Calculated properties

formula  symmetry  theory  remark  result
La7Y  No. 225  DFT (r2SCAN)  -  DOS(E_F) 1.64 per eV per atom
P-3m1 ZrTe2(0001) on I4/mmm BaO2(110)  -  r2SCAN+rVV10 with HSE06 band edges  this method failed a lab check: a barrier's change between two metals on one substrate  electron Schottky barrier 2.75 eV; hole Schottky barrier 1.10 eV
ferroelectric orthorhombic ZrO2(110)/Y2O3(110)  -  r2SCAN+rVV10  -  ideal work of separation (W_sep) 3.02 J m-2; shortest nearest-neighbor distance across the interface 2.08 angstrom; interface dipole 1.38 eV
CaPd2Bi  No. 225  DFT (r2SCAN)  -  cell volume per atom 20.3 Å3/atom